Calculated properties

We ran r²SCANh on Zr3SnMo8O32 (C2) and found that its cell volume is 1136 Å³, its number of atoms in the cell is 88 and its volume per atom is 12.91 Å³. When Ba2CN2Br2 (C2/m) is calculated with r2SCAN meta-GGA, the cell volume V is 375.0 Å³, the number of atoms in the cell is 14 and the volume per atom is 26.78 Å³. When ZnEuNa2Sb2 (Pmc21) is calculated with r²SCAN+rVV10, the volume of the unit cell is 320.5 Å³ and the number of atoms in the cell is 12. We ran AM05 on rock-salt ZrC (Fm-3m) and found that its cell volume is 101.6 Å³ and its number of formula units Z is 4.